First-principles data

Formula  Symmetry  Case  Method  Remark  Result
Y2ScGaN4  Pmmm, orthorhombic  -  r2SCAN  -  formation energy -1.39 eV/atom
Y3MoN5  Pnma, orthorhombic  -  r2SCAN  -  D_calc 5.11 g/cm³; decomposition energy (negative if stable) 5 meV per atom; cohesive energy of the solid 6.15 eV/atom
Cs3CdGe2Br9  P-3m1  -  r2SCAN+rVV10  -  energy offset between the first and second valence bands 1.04 eV
Cu2InGaTe2Se2  C2  Cu vacancy, site 2b at 0 0.27 0.5  r2SCAN+rVV10 with HSE06 band edges  -  trap level Et − Ev (0/-) 0.03 eV; trap depth Ec − Et (0/-) 0.94 eV
elpasolite Cs2NaBiF6  Fm-3m  -  r2SCAN  -  Cs 5p PDOS per atom integrated over occupied states 5.9; occupied Cs 5p band center relative to the valence band maximum -6.08 eV; Bi 6s PDOS per atom integrated over occupied states 1.8; occupied Bi 6s band center relative to the valence band maximum -7.18 eV; Bi 6p PDOS per atom integrated over occupied states 1.0; occupied Bi 6p band center relative to the valence band maximum -3.88 eV
TlSrCeCl6  P-31c, trigonal  -  r2SCAN+U shifted to the HSE06 gap  -  threshold energy for direct absorption of 1 per micrometer 6.24 eV; calculated E_onset − Eg 1.40 eV; threshold energy for direct absorption of 10 per micrometer 7.90 eV; absorption coefficient at 589 nm from direct transitions 0.00 per μm; photovoltaic efficiency limit of a 0.5 μm film from direct optical transitions 0.0 %
alpha-iodic acid  -  iodine–oxygen anti-site defect pair, charge: 0  r2SCAN+rVV10  ends as another defect, in which an exchanged atom lies far from the site that it was given  swap energy ΔE_swap for two nearby atoms 4.55 eV
KTlVCl4  I4mm, tetragonal  -  HSE06  -  calculated electronic band gap 3.82 eV
Pb(111)–SrVO3(110) interface  -  -  r2SCAN+rVV10  -  interfacial cleavage energy 0.51 J m⁻²; adhesion energy Wad (capped at twice the metal's surface energy) 0.51 J m⁻²; contact angle 85 deg; film–substrate separation 2.43 Å
PdPt2Zn3  P4/mmm, tetragonal  -  r2SCAN  -  density of states at the Fermi level with spin-orbit coupling 0.20 per eV per atom
Pd2PtAg  Cmmm, orthorhombic  -  r2SCAN  -  Drude plasma frequency 6.4 eV; RMS Fermi speed 0.49 ×10⁶ m/s; N_↑(EF) + N_↓(EF) 1.02 per eV per atom; electron–phonon coupling constant λ 0.28; electron–phonon transport coupling constant λtr 0.32; median phonon energy weighted by α_tr²F(ω)/ω 13 meV
Cu4Cd2Ge2SeSTe6  Cm  +1.5% biaxial strain in the (001) plane  HSE06  -  calculated electronic band gap 0.74 eV